Computed values

Formula & Space group & System & Theory & Remark & Result & experiment \\
\hline
UOTe & P4/nmm & - & r2SCAN meta-GGA & - & elastic constant C11 166 GPa; elastic constant C12 78.5 GPa; elastic constant C13 49.8 GPa; elastic constant C33 44.6 GPa; elastic constant C44 59.3 GPa; elastic constant C66 85.2 GPa & - \\
CdIn₂SnAs₄ & I4̄2m & - & r²SCAN+rVV10 & - & elongation of the Wulff shape 1.01; flatness of the crystal's equilibrium form 1; Wulff-shape surface energy Σγ_hkl A_hkl/ΣA_hkl 0.717 J m-2; formation energy of a 5-nanometer particle -0.110 eV/atom; Wulff crystal sphericity 0.94 & - \\
Sr2CoTaO6 & Fm-3m & - & r²SCAN+U & - & mean atomic volume 11.7 Å³/atom & - \\
MgCo4O8 & C2/m & - & r²SCAN+U & - & energy above the ground-state hull 113 meV per atom; crystallographic density D_x 5.10 g/cm^3 & - \\
CaLa₂PbO₆ & R3̄ & lattice fixed to that of CaLa₂GeO₆ & HSE06+BSE & doubtful & binding energy of the lowest Q = 0 exciton 0.611 eV; index of refraction n at a wavelength of 589 nm accounting for electron-hole attraction 2.174 & - \\
CaAg₂F₈ & I422 & - & r2SCAN meta-GGA & - & high-frequency dielectric constant ε_∞ 2.74; ionic contribution to the dielectric constant 2.46; refraction index 1.66; refractive index anisotropy (Δn) 0.084; R (below E_g) 0.061; optical polarizability 14.0 Å³ per formula unit & - \\
Pd₈Al₂S & C2/m & - & r2SCAN meta-GGA & - & elastic constant C11 173 GPa; elastic constant C12 131 GPa; elastic constant C13 133 GPa; elastic constant C22 230 GPa; elastic constant C23 141 GPa; elastic constant C33 224 GPa & - \\
Ba₂SrAs₄ & Fdd2 & Te-on-As substitution (TeAs), Wyckoff position 16b at (0.09, 0.33, 1.0) & r²SCAN+rVV10 with HSE06 band edges & - & ZPL energy for electron capture by the +1 charge state 0.62 eV; Franck–Condon relaxation energy on electron trapping by the +1 charge state 0.38 eV; average phonon energy for electron capture in charge state +1 14 meV; lower limit of the Huang-Rhys parameter for electron capture at q = +1 27.1; classical barrier height E_b for radiationless electron capture at defect charge +1 0.04 eV & - \\
U₄RhGa₁₂ & Im3̄m & - & r2SCAN meta-GGA & - & occupation n_6d per U atom 3.0; U 6d-band center vs. E_F (occupied states) -3.05 eV; occupation n_5f per U atom 2.9; U 5f-band center vs. E_F (occupied states) -0.81 eV; occupation n_4d per Rh atom 8.3; Rh 4d-band center vs. E_F (occupied states) -2.77 eV & - \\
Ca2FeIr2 & Immm & - & r2SCAN meta-GGA & - & E_form -0.36 eV/atom & - \\
MnWO4 & P2/c & at 600 K & r²SCAN+U & - & median velocity of phonons carrying heat along the best-conducting direction 2.0 km s⁻¹; median relaxation time of heat-carrying phonons along the highest-κ direction 3.0 ps & - \\
largely disordered PtTl on amorphous HfO2 with 4.5 O/nm² between them & - & - & r²SCAN with HSE06 band edges & a learned potential made the glass; doubtful & hole injection barrier 2.275 eV & - \\
Nd₃FeO₆ & Cmc2₁ & at T = 600 K & r²SCAN+U & - & median free path ℓ of the phonons that carry heat 27 nm; κ-weighted median phonon speed 2.7 km s⁻¹; median τ of heat-carrying phonons 7.5 ps & - \\
melilite-type Ca₂CoSi₂O₇ & - & - & r²SCAN+U and HSE06 & - & highest electromechanical coupling k² in the thickness-shear mode 1.0 %; largest effective e_31 of a substrate-clamped film 0.23 C m⁻²; (e_31,f²/ε)_max 0.5 GPa & - \\
SrTi₄V₃O₁₂ & C2/m & - & r²SCAN+U & - & modulus of rigidity (G) 57 GPa; Young modulus 149 GPa & - \\
Rb₂PbUO₆ & Fm3̄m & (210) slab & r2SCAN meta-GGA & may be polar & surface energy 0.84 J m-2 & - \\
La4BiAsSe2 & P2/m & - & r²SCAN+rVV10 & - & Se 4p-band center vs. E_F (occupied states) -4.26 eV & - \\
Cs₂GeCl₆ & Fm3̄m & holes in the valence band & HSE06 + SOC & - & Seebeck coefficient at room temperature and a carrier concentration of 1e+18 cm⁻³ 737 μV K⁻¹; Seebeck coefficient at room temperature and a carrier concentration of 1e+19 cm⁻³ 539 μV K⁻¹; Seebeck coefficient at room temperature and a carrier concentration of 1e+20 cm⁻³ 342 μV K⁻¹; Seebeck coefficient at room temperature and a carrier concentration of 1e+21 cm⁻³ 154 μV K⁻¹ & - \\
Cs₇Au₄F & C2/m & - & r2SCAN meta-GGA & - & V_zz at the F nucleus 1.01 ×10²¹ V/m²; η_Q(F) 0.85 & - \\
ZnNiAs₂O₇ & P2₁/c & - & r²SCAN+U & - & mean atomic volume 12.1 Å³/atom & - \\
X1 phase Y₂SiO₅ & - & - & r2SCAN meta-GGA & - & dimensionless Fröhlich coupling strength for electrons 3.73; conduction-band polaron binding energy 260 meV; polaron effective mass m*_p (electron) 3.4 m_0; α_h 6.62; mean energy of the longitudinal polar phonons 66 meV & - \\
La₃MoO₇ & Pmn2₁ & inner-shell 3d5/2 electrons of Mo atoms & HSE06 hybrid DFT & - & VBM-referenced binding energy (BE) 228.60 eV & - \\
MgAu₂O₄ & I4₁/a & - & B3LYP & - & mean atomic volume 12.5 Å³/atom & - \\
Tl4AgNp3O12 & Im-3m & - & r²SCAN+U & - & mean net atomic charge of Tl from Bader analysis 0.79 e; mean net atomic charge of Ag from Bader analysis 0.96 e; mean net atomic charge of Np from Bader analysis 2.83 e; mean net atomic charge of O from Bader analysis -1.05 e & - \\
Ce₂AcNpO₈ & Pmmm & - & HSE06 hybrid DFT & - & theoretical smallest direct gap 2.85 eV & - \\
NiPdAs₆ & C2/m & - & r2SCAN meta-GGA & - & occupation n_3d per Ni atom 8.8; Ni 3d-band center vs. E_F (occupied states) -2.83 eV; occupation n_4d per Pd atom 9.0; Pd 4d-band center vs. E_F (occupied states) -4.37 eV; occupation n_4s per As atom 1.7; As 4s-band center vs. E_F (occupied states) -11.42 eV & - \\
V₃Si/GaAs(001) stack & - & - & r2SCAN meta-GGA & - & interfacial energy γ 0.60 J m-2 & - \\
La2NiIr4Ga3 & P-4m2 & 193Ir Mössbauer spectrum & r2SCAN meta-GGA & - & site-averaged isomer shift δ_IS (rel. to Ir metal) 0.55 mm/s & - \\
alpha-quartz SiO₂ & - & complex formed by a S-on-O substitution and a C-on-O substitution (SO–CO) & r2SCAN meta-GGA & C_O–S_O(-1) has rearranged away from the named sites & E_b (> 0 is attractive) for C(O)′ + S(O)× -> (C(O)-S(O))′ 0.93 eV & - \\
PaSc₂Co₂ & Immm & - & r2SCAN meta-GGA & - & real part of the dielectric constant at a wavelength of 633 nm 7.8; imaginary part of the dielectric function at 633 nm 29 & - \\
Ba₃Bi₂TeO₉ & P3̄c1 & - & HSE06 hybrid DFT & - & theoretical smallest direct gap 3.26 eV; theoretical band-gap energy (incl. SOC) 2.22 eV; theoretical direct band gap with SOC 2.38 eV & - \\
Mg₂GeO₄ & P3̄m1 & - & DD-RSH-CAM & - & theoretical electronic band gap 7.72 eV & Mg2GeO4 (spinel, Fd-3m): optical gap 5.1 eV (film, spectroscopic ellipsometry) \\